DFT results

Within r²SCAN+rVV10, a Ti5Si4 (001)/ZrB2 (11-20) stack is found to have a work of separation of 3.87 J/m², a shortest distance across of 2.00 Å and a contact potential of -0.52 eV. Within r²SCAN+rVV10, Pt (001) in contact with Si3N4 (0001) (α-silicon nitride type) (remark: this method failed its lab check) is found to have a work of separation of 2.41 J/m², a work of adhesion (at most twice the metal's surface energy) of 2.41 J/m² and a contact angle of 92 degrees. a Mo3Ga (100)/TaC (100) stack was studied in r²SCAN+rVV10, where its work of separation equals 2.94 J/m², its shortest distance across equals 2.03 Å and its contact potential equals 0.348 eV. R-3c Ga2O3(01-12) on Pnnm FeSe2(010) was studied in r²SCAN+rVV10, where its work of separation equals 1.05 J/m², its shortest distance across equals 2.16 Å and its interface dipole equals -0.31 eV. Fm-3m MgO(100) on Fm-3m HoN(100) was studied in r²SCAN+rVV10, where its work of separation equals 0.629 J/m², its shortest distance across equals 2.53 Å and its interface dipole equals -0.561 eV. Within r²SCAN+rVV10, a Cu (100)/ZnSe (100) stack (remark: this method failed a lab check: work of separation) is found to have a work of separation of 1.63 J/m². P-1 In4Sn3O12(001) on I4/mmm Th2N2Te(101) was studied in r²SCAN+rVV10, where its work of separation equals 1.66 J/m², its shortest distance across equals 2.08 Å and its interface dipole equals 2.23 eV. bilayer HfTeSe was studied in r²SCAN+rVV10 (remark: this method failed a lab check: work of separation), where its work of separation equals 0.290 J/m². Within r²SCAN+rVV10, a NiSb2 (110)/CuAlTe2 (110) stack (remark: this method failed a lab check: work of separation) is found to have a work of separation of 0.872 J/m². Within r²SCAN+rVV10, a SiC (111)A [F-43m]/tetragonal HfO2 (101) stack, coincidence cell 3 is found to have a work of separation of 2.41 J/m² and a shortest distance across of 1.71 Å. a cubic HfO2 (111)/Zn2SnO4 (101) [spinel (111)] stack was studied in r²SCAN+rVV10, where its work of separation equals 0.90 J/m², its shortest distance across equals 1.86 Å and its interface dipole equals -0.72 eV. Within r²SCAN+rVV10, Fm-3m Al(111) on Pm-3n Cr3Si(111), fit 4 is found to have a work of separation of 3.94 J/m², a shortest distance across of 2.45 Å and a contact potential of -0.138 eV. Within r²SCAN+rVV10, Cmcm CrB(010) on Fm-3m PrH2(111) is found to have a work of separation of 2.63 J/m², a shortest distance across of 1.65 Å and a contact potential of 1.54 eV. Within r²SCAN+rVV10, a TiTc (100)/Sr3Ti2O7 (001) stack (remark: this method failed a lab check: work of separation) is found to have a work of separation of 1.36 J/m². a NaHF2 (01-12)/GaAs (110) stack was studied in r²SCAN+rVV10, where its work of separation equals 0.230 J/m², its shortest distance across equals 2.03 Å and its interface dipole equals -0.614 eV. Within r²SCAN+rVV10, a HoS (100)/BiFeO3 (11-20) stack (remark: this method failed a lab check: work of separation) is found to have a work of separation of 2.99 J/m². Within r²SCAN+rVV10, a MgGeP2 (100)/BaTe (100) stack is found to have a work of separation of 0.45 J/m², a shortest distance across of 2.55 Å and an interface dipole of 1.82 eV. a Zn3Mo2O9 (001)/RbTbSe2 (10-14) stack was studied in r²SCAN+rVV10, where its work of separation equals 0.63 J/m², its shortest distance across equals 2.26 Å and its interface dipole equals 0.42 eV. Within r²SCAN+rVV10, a GaP (100)/Ba3GeO (010) stack is found to have a work of separation of 1.35 J/m² and a shortest distance across of 1.84 Å. Within r²SCAN+rVV10, P-3m1 TiSe2(0001) on I222 Ag2BaSnSe4(001) (remark: this method failed a lab check: work of separation) is found to have a work of separation of 0.254 J/m². a Ni3P (100)/CuTe (001) stack was studied in r²SCAN+rVV10, where its work of separation equals 1.28 J/m², its shortest distance across equals 2.38 Å and its contact potential equals 0.08 eV. a Na3OCl (110)/rhombohedral BaTiO3 (11-20) stack was studied in r²SCAN+rVV10, where its work of separation equals 0.58 J/m², its shortest distance across equals 2.32 Å and its interface dipole equals -0.55 eV. Within r²SCAN+rVV10, Al3Sc (111) in contact with Al-terminated 211 MAX-structured Ta2AlC (0001) is found to have a work of separation of 2.64 J/m², a work of adhesion (at most twice the metal's surface energy) of 2.64 J/m², a contact angle of 40 degrees and a spacing of 2.42 Å. an As2Te3 (001)/Bi2Se3O10 (100) stack was studied in r²SCAN+rVV10, where its work of separation equals 0.184 J/m², its shortest distance across equals 3.15 Å and its interface dipole equals -0.147 eV.